DFT (PBE) predicts that TaFeO4 (P2/c, monoclinic) has a ρ of 6.57 g/cm^3, an energy relative to competing phases of 37 meV atom⁻¹ and a cohesive energy of 6.41 eV atom⁻¹.
rev-vdW-DF2 predicts that Pb3S2I2 (C2/m, monoclinic) has a ρ of 6.46 g/cm^3 and an energy relative to competing phases of 27 meV atom⁻¹.
DFT (r2SCAN) gives HfMg2Se4 (Cmmm, orthorhombic) a ρ of 5.51 g/cm^3, an energy relative to competing phases of 26 meV atom⁻¹ and a cohesive energy of 4.32 eV atom⁻¹.
As measured, Ta2C (P-3m1) has a density of 14.9 g/cm³ (X-ray density). As measured, Ta2C (hexagonal) has a cohesive energy of 8.58 eV per atom (atomization energy from thermochemical data at 298 K). r2SCAN+rVV10 predicts that alpha-Ta2C (P-3m1) has a ρ of 15.09 g/cm^3, an energy relative to competing phases of -124 meV atom⁻¹, a cohesive energy of 8.84 eV atom⁻¹ and a DOS(EF) of 0.21 per eV per atom.
DFT (r2SCAN) gives Ag3Mg2Sr (Cmmm, orthorhombic) a ρ of 5.56 g/cm^3 and a DOS(EF) of 0.464 per eV per atom.
DFT (r2SCAN) gives Mn3Li5P4 (P-4m2, tetragonal) a ρ of 2.75 g/cm^3, an energy relative to competing phases of 28 meV atom⁻¹, a cohesive energy of 3.32 eV atom⁻¹ and a DOS(EF) of 0.16 per eV per atom.
r2SCAN+rVV10 predicts that AuBaSb (P63/mmc, hexagonal) has a ρ of 8.24 g/cm^3, an energy relative to competing phases of -127 meV atom⁻¹, a cohesive energy of 4.01 eV atom⁻¹ and a DOS(EF) of 0.03 per eV per atom.
r2SCAN+rVV10 gives ScPtGa (Pnma) a ρ of 10.05 g/cm^3, an energy relative to competing phases of -80 meV atom⁻¹, a cohesive energy of 5.60 eV atom⁻¹ and a DOS(EF) of 0.42 per eV per atom.
DFT (r2SCAN) gives VAg3O4 (P-1, triclinic) (spin-paired calculation) a ρ of 6.40 g/cm^3 and a cohesive energy of 4.31 eV atom⁻¹.
DFT (r2SCAN) predicts that ordered Hf0.5Ti1.5Sn (P-6m2, hexagonal) has a ρ of 8.15 g/cm^3, an energy relative to competing phases of 38 meV atom⁻¹, a cohesive energy of 4.87 eV atom⁻¹ and a DOS(EF) of 0.09 per eV per atom.
r2SCAN+U gives NiCrF6 (Fm-3m) a ρ of 3.38 g/cm^3 and an energy relative to competing phases of 34 meV atom⁻¹.
DFT (r2SCAN) predicts that warwickite-type MgGaO4B has a ρ of 4.27 g/cm^3, an energy relative to competing phases of -3 meV atom⁻¹ and a cohesive energy of 5.74 eV atom⁻¹.